Simulation summary

an optimally tuned hybrid (PBE-based) gives AgMg2AlSe4 (space group Pmn21) an optimally tuned αSR of 38.3 % and a quadratic spread of the Wannier function used to tune the functional of 2.52 Å². an optimally tuned hybrid (PBE-based) gives RbCdAs (space group #129) an optimally tuned αSR of 23.8 % and a quadratic spread of the Wannier function used to tune the functional of 3.98 Å². an optimally tuned hybrid (PBE-based) gives Sr₄HfO₆ (space group #167) an optimally tuned αSR of 26.5 % and a quadratic spread of the Wannier function used to tune the functional of 1.33 Å². an optimally tuned hybrid (PBE-based) gives Mg₂Cd₂Te₃Se (space group #115) an optimally tuned αSR of 40.5 % and a quadratic spread of the Wannier function used to tune the functional of 2.87 Å².